Calculated properties

Within r2SCAN meta-GGA, CaAgTeF in P4/nmm is found to have an average phonon frequency of the Ag atoms of 78 cm-1, an average phonon frequency of the Ca atoms of 164 cm-1, an average phonon frequency of the Te atoms of 99 cm-1 and an average phonon frequency of the F atoms of 232 cm-1. Lu2AlNbO7 in Cm was studied in DFT (PBEsol), where its ΔH_f equals -3.24 eV/atom. Within r2SCAN meta-GGA, Ti4CP2N in P-3m1 is found to have a real part of the dielectric function at 633 nm of 5.8 and an imaginary dielectric function ε_2(633 nm) of 20. Within HSE06 + spin-orbit coupling, electron transport in Bi2GeO5 in Cmc2_1 is found to have a 900 K Seebeck coefficient when doped to 1e+18 carriers per cubic centimeter of -592 μV K⁻¹, a 900 K Seebeck coefficient when doped to 1e+19 carriers per cubic centimeter of -394 μV K⁻¹, a 900 K Seebeck coefficient when doped to 1e+20 carriers per cubic centimeter of -204 μV K⁻¹ and a 900 K Seebeck coefficient when doped to 1e+21 carriers per cubic centimeter of -45 μV K⁻¹. Within r²SCAN+U, Ba3Fe2MoO9 in P-3m1 is found to have a V_zz at the Fe nucleus of 1.68 ×10²¹ V/m², a Fe quadrupolar asymmetry parameter η_Q of 0.00, a V_zz at the Mo nucleus of 0.45 ×10²¹ V/m², a Mo quadrupolar asymmetry parameter η_Q of 0.00, a size of the Mo NMR quadrupolar coupling C_Q of 0.239 MHz and a frequency of the uppermost Mo NQR line of 0.072 MHz. Within r²SCAN+rVV10, cubic YPd3(111) deposited on rhombohedral Bi2Te3(0001) (remark: this method failed a lab check: work of separation) is found to have a work of separation of 1.31 J m⁻². Within r2SCAN meta-GGA, BaSr3Zn in Pm-3m is found to have a logarithmic derivative of the magnetic moment with respect to volume of -0.02 and a K of 14.7 GPa. Within r2SCAN meta-GGA, Au5Sb in C2/m is found to have a maximum ρλ over the transport axes of 12.3 ×10⁻¹⁶ Ω m². Co4InO8 in C2/m was studied in r²SCAN+U, where its average volume per atom equals 10.7 Å³/atom. Within HSE06 hybrid DFT, Sr4WN4Cl2 in P21/m is found to have a calculated electronic band gap of 3.22 eV. RbGaS2 in C2/c was studied in r2SCAN meta-GGA, where its ρ equals 3.43 g/cm³, its decomposition energy (negative if stable) equals -78 meV per atom and its energy of cohesion equals 3.62 eV/atom. Within PET-MAD-S 1.6 (machine-learned potential), NaBiSSe in R3m is found to have a wavenumber of the lowest-lying optical phonon at the Brillouin zone centre (negative if imaginary) of 72.78 cm-1. Hf3SnO8 in P2 was studied in r2SCAN meta-GGA, where its largest ω_LO among the polar modes equals 774 cm-1. Within r2SCAN meta-GGA, GaSn in Pmmn is found to have a ΔH_f of 0.20 eV/atom. Pt9AgSn2 in P4/mmm was studied in r2SCAN meta-GGA, where its hyperbolic window width equals 0.00 eV and its average interband ε₂ between 800 and 2500 nm equals 39. Within r²SCAN+rVV10, Na3AcBi2Se6 in C2/m is found to have a Bi 6s electron count per atom (filled states) of 2.0, a normalized first moment of the occupied Bi 6s projected density of states about the VBM of -9.68 eV, a Bi 6p electron count per atom (filled states) of 2.2, an Ac 6d electron count per atom (filled states) of 1.8, an Ac 5f electron count per atom (filled states) of 0.5 and a normalized first moment of the occupied Ac 5f projected density of states about the VBM of -2.74 eV.